1. hexagonal Si2V: r2SCAN ratio of the second-largest to the largest principal plasma energy 0.67, solar-weighted absorptance of a planar surface 51 %, T_vis (daylight, 10 nm thick film) 20.8 %, −Re(ε)/Im(ε) at a wavelength of 555 nm 0.00, reflectance at 555 nm 50 %, absolute reflectance anisotropy between polarizations at 555 nm 1 points
2. Fe7Ni5 [P4/mmm]: r2SCAN ratio of the second-largest to the largest principal plasma energy 1, solar-weighted absorptance of a planar surface 35 %, T_vis (daylight, 10 nm thick film) 18 %, −Re(ε)/Im(ε) at a wavelength of 633 nm 0.14, reflectance at 633 nm 61 %, absolute reflectance anisotropy between polarizations at 633 nm 7 points
3. NbNiP2 [Pnma]: r2SCAN ratio of the second-largest to the largest principal plasma energy 0.92, solar-weighted absorptance of a planar surface 47 %, T_vis (daylight, 200 nm thick film) 0.00 %, −Re(ε)/Im(ε) at a wavelength of 555 nm 0.00, reflectance at 555 nm 48 %, absolute reflectance anisotropy between polarizations at 555 nm 5 points